{"compound": "Y2Mn2Cu15", "space_group": "R-3m", "method": "r²SCAN", "energy above hull [meV/atom]": 16, "cohesive energy [eV/atom]": 3.97, "states at Fermi level [per eV per atom]": 0.44, "unenhanced Sommerfeld coefficient [mJ/(mol K²)]": 19.6, "density [g/cm³]": 7.92}
{"compound": "Y2ZnGe2", "space_group": "P4/mbm", "method": "r²SCAN", "energy above hull [meV/atom]": 66, "cohesive energy [eV/atom]": 4.28, "states at Fermi level [per eV per atom]": 0.31, "unenhanced Sommerfeld coefficient [mJ/(mol K²)]": 3.65, "density [g/cm³]": 6.09}